First-principles data

Q: What does r2SCAN+rVV10 give for the cubic ZrMo2(100)/cubic LaPb3(100) interface?
A: The separation work is 2.76 J m-2, the minimum interfacial distance is 2.84 Å and the contact potential is -0.67 eV.

Q: What does r2SCAN+rVV10 give for the cubic ScN(100)/tetragonal MgF2(100) interface?
A: The separation work is 0.696 J m-2, the minimum interfacial distance is 2.16 Å and the dipole potential step across the interface is -1.29 eV.

Task: estimate the r2SCAN+rVV10 result for the body-centered tetragonal In(101)/hexagonal Ta2GaC(0001) interface.
Answer: separation work 3.20 J m-2, minimum interfacial distance 2.93 Å and contact potential -1.09 eV

Task: estimate the r2SCAN+rVV10 result for the orthorhombic PtGe(001)/cubic FeS2(100) interface (remark: this method failed a lab check: work of separation).
Answer: separation work 1.35 J m-2

Q: What does r2SCAN+rVV10 give for CuAu(101)/Si-ended La2SiO5(010) (remark: this method failed a lab check: a work of adhesion's change between two substrates)?
A: The ideal work of separation (W_sep) is 0.88 J m-2, the interfacial work of adhesion (bounded above by 2γ of the metal) is 0.88 J m-2 and the equilibrium contact angle is 112 deg.

Q: What does r2SCAN+rVV10 give for the cubic Ti2C(100)/monoclinic Ni3Sn4(001) interface?
A: The separation work is 2.43 J m-2, the minimum interfacial distance is 1.96 Å and the contact potential is -0.556 eV.

Q: What does r2SCAN+rVV10 give for the monoclinic MoO2(010)/tetragonal Hf2Ge(112) interface?
A: The separation work is 3.46 J m-2, the minimum interfacial distance is 1.98 Å and the contact potential is 2.55 eV.

Q: What does r2SCAN+rVV10 give for the ferroelectric orthorhombic HfO2(210)/rocksaline MgMoN2(0001) interface?
A: The separation work is 3.15 J m-2, the minimum interfacial distance is 1.91 Å and the dipole potential step across the interface is 0.42 eV.

Q: What does r2SCAN+rVV10 give for the cubic LaCd(110)/orthorhombic LaCrO3(100) interface (remark: this method failed a lab check: work of separation)?
A: The separation work is 2.48 J m-2.

Q: What does r2SCAN+rVV10 give for Nb(110)/CaO(001) (remark: this method failed a lab check: a work of adhesion's change between two substrates)?
A: The ideal work of separation (W_sep) is 1.16 J m-2, the interfacial work of adhesion (bounded above by 2γ of the metal) is 1.16 J m-2 and the equilibrium contact angle is 122 deg.

Task: estimate the r2SCAN+rVV10 result for the β-W(100)/cubic Mo3Ge(100) interface.
Answer: separation work 7.01 J m-2, minimum interfacial distance 2.54 Å and contact potential 1.15 eV

Q: What does r2SCAN+rVV10 give for the FeI2 bilayer?
A: The interfacial work of separation is 0.219 J m-2, the interlayer shear force constant per unit area is 9.5 GPa/nm and the interlayer gap between outermost atomic planes is 3.552 Å.

Q: What does r2SCAN+rVV10 give for the fcc Al(110)/cubic Ca3BiN(110) interface (remark: this method failed a lab check: work of separation)?
A: The separation work is 1.24 J m-2.

Task: estimate the r2SCAN+rVV10 result for Pm-3m BaNbO3(100) on Fd-3m TiW(100) [bcc (100)].
Answer: separation work 2.98 J m-2, minimum interfacial distance 1.99 Å and contact potential -1.54 eV

Task: estimate the r2SCAN+rVV10 result for the Heusler Co2FeSi(100)/monoclinic Al2O3(100) interface (remark: this method failed a lab check: work of separation).
Answer: separation work 1.72 J m-2

Q: What does r2SCAN+rVV10 give for the tetragonal AlInAs2(100) [zincblende (110)]/cubic SnTe(100) interface?
A: The separation work is 0.67 J m-2, the minimum interfacial distance is 2.64 Å and the dipole potential step across the interface is 0.42 eV.

Task: estimate the r2SCAN+rVV10 result for the tetragonal Ga2AsP(100) [zincblende (110)]/tetragonal ZnGeP2(110) interface.
Answer: separation work 2.06 J m-2, minimum interfacial distance 2.32 Å and dipole potential step across the interface -0.148 eV

Task: estimate the r2SCAN+rVV10 result for the cubic OsSi(100)/tetragonal CaO2(001) interface.
Answer: separation work 5.64 J m-2, minimum interfacial distance 1.64 Å and dipole potential step across the interface 1.93 eV

Task: estimate the r2SCAN+rVV10 result for the hexagonal Hf(0001)/fcc Th(111) interface.
Answer: separation work 2.95 J m-2, minimum interfacial distance 3.03 Å and contact potential 1.09 eV

Task: estimate the r2SCAN+rVV10 result for the hexagonal MoS2(0001)/trigonal La2O2S(0001) interface.
Answer: separation work 0.398 J m-2, minimum interfacial distance 2.92 Å and dipole potential step across the interface 0.194 eV

Q: What does r2SCAN+rVV10 give for the orthorhombic BaI2(100)/orthorhombic Y3TaO7(010) interface?
A: The separation work is 0.73 J m-2, the minimum interfacial distance is 2.39 Å and the dipole potential step across the interface is 0.52 eV.

Task: estimate the r2SCAN+rVV10 result for Pm-3m LiTl(100) on P3121 GeO2(10-11) (remark: this method failed a lab check: work of separation).
Answer: separation work 2.44 J m-2

Task: estimate the r2SCAN+rVV10 result for V(110)/tetragonal zirconia-type HfO2(101) (remark: this method failed a lab check: a work of adhesion's change between two substrates).
Answer: ideal work of separation (W_sep) 2.55 J m-2, interfacial work of adhesion (bounded above by 2γ of the metal) 2.55 J m-2 and equilibrium contact angle 97.3 deg

Task: estimate the r2SCAN+rVV10 result for Ir(001)/diamond-type C(001) (remark: this method failed its lab check).
Answer: ideal work of separation (W_sep) 4.39 J m-2, interfacial work of adhesion (bounded above by 2γ of the metal) 4.39 J m-2 and equilibrium contact angle 76 deg

Task: estimate the r2SCAN+rVV10 result for the hexagonal Co(0001)/orthorhombic SrZnO2(001) interface (remark: this method failed a lab check: work of separation).
Answer: separation work 1.63 J m-2

Task: estimate the r2SCAN+rVV10 result for Im-3m Nb(100) on P-6m2 NbN(10-10).
Answer: separation work 3.99 J m-2, minimum interfacial distance 2.06 Å and contact potential -1.84 eV

Task: estimate the r2SCAN+rVV10 result for the tetragonal CdZnTe2(001) [zincblende (100)]/h-YInO3(10-10) interface.
Answer: separation work 1.06 J m-2, minimum interfacial distance 1.92 Å and dipole potential step across the interface 1.25 eV

Task: estimate the r2SCAN+rVV10 result for Cd(0001)/Mo-ended SrMoO3(001).
Answer: ideal work of separation (W_sep) 1.10 J m-2, interfacial work of adhesion (bounded above by 2γ of the metal) 0.92 J m-2, equilibrium contact angle 0 deg and interface distance d_int 2.71 Å

Task: estimate the r2SCAN+rVV10 result for Fddd RuAl2(111) on Pnma CaH2(011).
Answer: separation work 1.54 J m-2, minimum interfacial distance 1.70 Å and dipole potential step across the interface 1.62 eV

Task: estimate the r2SCAN+rVV10 result for the hexagonal CaP(10-10)/cubic CdTe(110) interface.
Answer: separation work 0.91 J m-2, minimum interfacial distance 2.56 Å and dipole potential step across the interface -1.23 eV

Task: estimate the r2SCAN+rVV10 result for the monoclinic TaS3(10-2)/tetragonal SnO2(110) interface, fit 2 (remark: this method failed a lab check: work of separation).
Answer: separation work 0.612 J m-2

Q: What does r2SCAN+rVV10 give for Bi(0001) on GaPO4(01−12) (berlinite structure) (remark: this method failed a lab check: a work of adhesion's change between two substrates)?
A: The ideal work of separation (W_sep) is 0.32 J m-2, the interfacial work of adhesion (bounded above by 2γ of the metal) is 0.32 J m-2 and the equilibrium contact angle is 88 deg.